Calculations on p-type carriers in hexagonal lanthanum fluoride selenide in P-6m2 with HSE06+SOC yield a max. power factor/τ (Seebeck magnitude ≥ 100 μV/K, T = 300 K) of 6.0 ×10¹⁰ W/(m K² s).
With HSE06+SOC, we obtain for n-type carriers in tetragonal Tl₂HgSnSe₄ in I-42m a max. power factor/τ (Seebeck magnitude ≥ 100 μV/K, T = 300 K) of 4.8 ×10¹⁰ W/(m K² s).
With r²SCAN+SOC, we obtain for n-type carriers in hexagonal yttrium scandate in P6₃cm a (PF/τ)_max (300 K) of 19 ×10¹⁰ W/(m K² s), a (PF/τ)_max (600 K) of 38 ×10¹⁰ W/(m K² s) and a (PF/τ)_max (900 K) of 56 ×10¹⁰ W/(m K² s).
Calculations on n-type carriers in orthorhombic lithium magnesium phosphate in Pnma with r²SCAN+SOC yield a (PF/τ)_max (300 K) of 3.0 ×10¹⁰ W/(m K² s), a (PF/τ)_max (600 K) of 8.3 ×10¹⁰ W/(m K² s) and a (PF/τ)_max (900 K) of 15 ×10¹⁰ W/(m K² s).
Calculations on p-type carriers in tetragonal CaAg₂SnS₄ in I-42m with r²SCAN+SOC yield a (PF/τ)_max (300 K) of 20 ×10¹⁰ W/(m K² s), a (PF/τ)_max (600 K) of 47 ×10¹⁰ W/(m K² s) and a (PF/τ)_max (900 K) of 60 ×10¹⁰ W/(m K² s).
With r²SCAN+SOC, we obtain for n-type carriers in trigonal BaSr₂MgSi₂O₈ in P-3m1 a (PF/τ)_max (300 K) of 2.7 ×10¹⁰ W/(m K² s), a (PF/τ)_max (600 K) of 8.9 ×10¹⁰ W/(m K² s) and a (PF/τ)_max (900 K) of 24 ×10¹⁰ W/(m K² s).
Calculations on p-type carriers in cubic sodium hexafluoroarsenate in Fm-3m with r²SCAN+SOC (remark: The holes are so heavy that they may hop rather than move in bands, which the calculation assumes) yield a (PF/τ)_max (300 K) of 20 ×10¹⁰ W/(m K² s), a (PF/τ)_max (600 K) of 18 ×10¹⁰ W/(m K² s) and a (PF/τ)_max (900 K) of 15 ×10¹⁰ W/(m K² s).
Calculations on n-type carriers in tetragonal Ba₂ZrSe₂S₂ in I4/mmm with r²SCAN+SOC (remark: The undoped crystal's own electrons and holes change the coefficient by 10 μV/K or more up to 10¹⁸ per cm³ at 600 K and up to 10¹⁹ at 900 K, and the second set's often at heavier doping and lower temperature too. Those values hang on the gap, and on giving electrons and holes the same relaxation time. r2SCAN usually makes a gap too narrow. HSE06 gives these bands a gap of 1.03 eV) yield a (PF/τ)_max (300 K) of 7.0 ×10¹⁰ W/(m K² s), a (PF/τ)_max (600 K) of 13 ×10¹⁰ W/(m K² s) and a (PF/τ)_max (900 K) of 19 ×10¹⁰ W/(m K² s).
With r²SCAN+SOC, we obtain for holes in LaTaS4 in I41/amd a (PF/τ)_max (300 K) of 10 ×10¹⁰ W/(m K² s), a (PF/τ)_max (600 K) of 21 ×10¹⁰ W/(m K² s) and a (PF/τ)_max (900 K) of 31 ×10¹⁰ W/(m K² s).
With r²SCAN+SOC, we obtain for electrons in BiTeSe in C2/m (remark: The undoped crystal's own electrons and holes change the coefficient by 10 μV/K or more up to 10¹⁹ per cm³ at 300 K, up to 10²⁰ at 600 K and up to 10²⁰ at 900 K, and the second set's often at heavier doping and lower temperature too. Those values, of which some even have their sign reversed, hang on the gap, and on giving electrons and holes the same relaxation time. r2SCAN usually makes a gap too narrow. HSE06 gives these bands a gap of 0.04 eV) a max. power factor/τ (Seebeck magnitude ≥ 100 μV/K, T = 300 K) of 16 ×10¹⁰ W/(m K² s).
Calculations on electrons in rutile SnO2 in P42/mnm with r²SCAN+SOC yield a (PF/τ)_max (300 K) of 1.9 ×10¹⁰ W/(m K² s), a (PF/τ)_max (600 K) of 5.3 ×10¹⁰ W/(m K² s) and a (PF/τ)_max (900 K) of 9.7 ×10¹⁰ W/(m K² s).
Calculations on n-type carriers in rhombohedral NaDyS₂ in R-3m with hybrid DFT (HSE06) yield a (PF/τ)_max (300 K) of 12 ×10¹⁰ W/(m K² s), a (PF/τ)_max (600 K) of 33 ×10¹⁰ W/(m K² s) and a (PF/τ)_max (900 K) of 61 ×10¹⁰ W/(m K² s).
With r²SCAN+SOC, we obtain for p-type carriers in monoclinic Ag₂HgSnTe₂Se₂ in C2 (remark: The undoped crystal's own electrons and holes change the coefficient by 10 μV/K or more up to 10¹⁹ per cm³ at 300 K, up to 10¹⁹ at 600 K and up to 10²⁰ at 900 K, and the second set's often at heavier doping and lower temperature too. Those values, of which some even have their sign reversed, hang on the gap, and on giving electrons and holes the same relaxation time. r2SCAN usually makes a gap too narrow. HSE06 gives these bands a gap of 0.32 eV) a max. power factor/τ (Seebeck magnitude ≥ 100 μV/K, T = 300 K) of 6.1 ×10¹⁰ W/(m K² s) and a max. power factor/τ (Seebeck magnitude ≥ 100 μV/K, T = 600 K) of 28 ×10¹⁰ W/(m K² s).
Calculations on p-type carriers in rhombohedral Bi₂MgSe₄ in R-3m with r²SCAN+SOC (remark: The undoped crystal's own electrons and holes change the coefficient by 10 μV/K or more up to 10¹⁸ per cm³ at 600 K and up to 10¹⁹ at 900 K, and the second set's often at heavier doping and lower temperature too. Those values, of which some even have their sign reversed, hang on the gap, and on giving electrons and holes the same relaxation time. r2SCAN usually makes a gap too narrow. HSE06 gives these bands a gap of 0.51 eV) yield a max. power factor/τ (Seebeck magnitude ≥ 100 μV/K, T = 300 K) of 2.4 ×10¹⁰ W/(m K² s) and a max. power factor/τ (Seebeck magnitude ≥ 100 μV/K, T = 600 K) of 6.7 ×10¹⁰ W/(m K² s).
With HSE06+SOC, we obtain for p-type carriers in rhombohedral ordered Mg₀.₅Zn₀.₅Te in R3m a (PF/τ)_max (300 K) of 6.6 ×10¹⁰ W/(m K² s), a (PF/τ)_max (600 K) of 19 ×10¹⁰ W/(m K² s) and a (PF/τ)_max (900 K) of 32 ×10¹⁰ W/(m K² s).
Calculations on n-type carriers in tetragonal Sr₂Ca₂BiSbO in I4mm with r²SCAN+SOC (remark: The undoped crystal's own electrons and holes change the coefficient by 10 μV/K or more up to 10¹⁸ per cm³ at 900 K, and the second set's often at heavier doping and lower temperature too. Those values hang on the gap, and on giving electrons and holes the same relaxation time. r2SCAN usually makes a gap too narrow. HSE06 gives these bands a gap of 0.90 eV) yield a max. power factor/τ (Seebeck magnitude ≥ 100 μV/K, T = 900 K) of 13 ×10¹⁰ W/(m K² s).
With HSE06+SOC, we obtain for electrons in MgGeP2 in P-4m2 a (PF/τ)_max (300 K) of 5.8 ×10¹⁰ W/(m K² s), a (PF/τ)_max (600 K) of 23 ×10¹⁰ W/(m K² s) and a (PF/τ)_max (900 K) of 56 ×10¹⁰ W/(m K² s).
Calculations on n-type carriers in tetragonal Ba₄BiAsO in I4mm with HSE06+SOC yield a max. power factor/τ (Seebeck magnitude ≥ 100 μV/K, T = 900 K) of 12 ×10¹⁰ W/(m K² s).
Calculations on n-type carriers in layered monoclinic germanium disulfide with r²SCAN+SOC yield a (PF/τ)_max (300 K) of 7.5 ×10¹⁰ W/(m K² s), a (PF/τ)_max (600 K) of 10 ×10¹⁰ W/(m K² s) and a (PF/τ)_max (900 K) of 12 ×10¹⁰ W/(m K² s).
Calculations on p-type carriers in rhombohedral Sr₃In(BO₃)₃ in R-3 with HSE06+SOC (remark: The holes are so heavy that they may hop rather than move in bands, which the calculation assumes) yield a (PF/τ)_max (300 K) of 9.2 ×10¹⁰ W/(m K² s), a (PF/τ)_max (600 K) of 8.9 ×10¹⁰ W/(m K² s) and a (PF/τ)_max (900 K) of 7.9 ×10¹⁰ W/(m K² s).
With HSE06+SOC, we obtain for electrons in Ba2Ti3O8 in C2/m a (PF/τ)_max (300 K) of 16 ×10¹⁰ W/(m K² s), a (PF/τ)_max (600 K) of 26 ×10¹⁰ W/(m K² s) and a (PF/τ)_max (900 K) of 31 ×10¹⁰ W/(m K² s).
Calculations on p-type carriers in orthorhombic ordered Hg₀.₅Zn₀.₅Te in Pmn2₁ with HSE06+SOC yield a max. power factor/τ (Seebeck magnitude ≥ 100 μV/K, T = 300 K) of 2.6 ×10¹⁰ W/(m K² s) and a max. power factor/τ (Seebeck magnitude ≥ 100 μV/K, T = 600 K) of 11 ×10¹⁰ W/(m K² s).
Calculations on n-type carriers in monoclinic sodium zinc orthosilicate in Pc with r²SCAN+SOC yield a (PF/τ)_max (300 K) of 2.7 ×10¹⁰ W/(m K² s), a (PF/τ)_max (600 K) of 7.6 ×10¹⁰ W/(m K² s) and a (PF/τ)_max (900 K) of 14 ×10¹⁰ W/(m K² s).
Calculations on p-type carriers in monoclinic SrTeO₃·H₂O in P2₁/c with r²SCAN+SOC (remark: The holes are so heavy that they may hop rather than move in bands, which the calculation assumes) yield a (PF/τ)_max (300 K) of 6.7 ×10¹⁰ W/(m K² s), a (PF/τ)_max (600 K) of 7.9 ×10¹⁰ W/(m K² s) and a (PF/τ)_max (900 K) of 8.0 ×10¹⁰ W/(m K² s).
With r²SCAN+SOC, we obtain for electrons in BaCa6O(PO4)4 in R-3m a (PF/τ)_max (300 K) of 3.1 ×10¹⁰ W/(m K² s), a (PF/τ)_max (600 K) of 8.0 ×10¹⁰ W/(m K² s) and a (PF/τ)_max (900 K) of 13 ×10¹⁰ W/(m K² s).
With HSE06+SOC, we obtain for p-type carriers in tetragonal Ti₂NiRuSb₂ in I-42d a (PF/τ)_max (300 K) of 15 ×10¹⁰ W/(m K² s), a (PF/τ)_max (600 K) of 48 ×10¹⁰ W/(m K² s) and a (PF/τ)_max (900 K) of 74 ×10¹⁰ W/(m K² s).
Calculations on n-type carriers in orthorhombic bismuth telluride in Fmm2 with r²SCAN+SOC (remark: The undoped crystal's own electrons and holes change the coefficient by 10 μV/K or more up to 10¹⁸ per cm³ at 300 K, up to 10¹⁹ at 600 K and up to 10²⁰ at 900 K, and the second set's often at heavier doping and lower temperature too. Those values hang on the gap, and on giving electrons and holes the same relaxation time. r2SCAN usually makes a gap too narrow. HSE06 gives these bands a gap of 0.17 eV) yield a (PF/τ)_max (300 K) of 4.6 ×10¹⁰ W/(m K² s) and a (PF/τ)_max (600 K) of 8.7 ×10¹⁰ W/(m K² s).
Calculations on p-type carriers in monoclinic ordered Hf₀.₅Ti₀.₅S₃ in Pm with HSE06+SOC yield a (PF/τ)_max (300 K) of 9.9 ×10¹⁰ W/(m K² s), a (PF/τ)_max (600 K) of 29 ×10¹⁰ W/(m K² s) and a (PF/τ)_max (900 K) of 50 ×10¹⁰ W/(m K² s).
Calculations on electrons in CdBeS2 in Pmc21 with HSE06+SOC yield a (PF/τ)_max (300 K) of 2.1 ×10¹⁰ W/(m K² s), a (PF/τ)_max (600 K) of 5.6 ×10¹⁰ W/(m K² s) and a (PF/τ)_max (900 K) of 9.8 ×10¹⁰ W/(m K² s).
With r²SCAN+SOC, we obtain for n-type carriers in monoclinic In₆Se₇ in P2₁/m (remark: The undoped crystal's own electrons and holes change the coefficient by 10 μV/K or more up to 10¹⁸ per cm³ at 300 K, up to 10¹⁹ at 600 K and up to 10²⁰ at 900 K, and the second set's often at heavier doping and lower temperature too. Those values hang on the gap, and on giving electrons and holes the same relaxation time. r2SCAN usually makes a gap too narrow. HSE06 gives these bands a gap of 0.30 eV) a max. power factor/τ (Seebeck magnitude ≥ 100 μV/K, T = 300 K) of 2.5 ×10¹⁰ W/(m K² s).
Calculations on electrons in GaMoO4F in P4/nmm with r²SCAN+SOC yield a (PF/τ)_max (300 K) of 12 ×10¹⁰ W/(m K² s), a (PF/τ)_max (600 K) of 25 ×10¹⁰ W/(m K² s) and a (PF/τ)_max (900 K) of 35 ×10¹⁰ W/(m K² s).
With HSE06+SOC, we obtain for n-type carriers in triclinic GeAs₂O₇ in P-1 a (PF/τ)_max (300 K) of 2.7 ×10¹⁰ W/(m K² s), a (PF/τ)_max (600 K) of 7.6 ×10¹⁰ W/(m K² s) and a (PF/τ)_max (900 K) of 14 ×10¹⁰ W/(m K² s).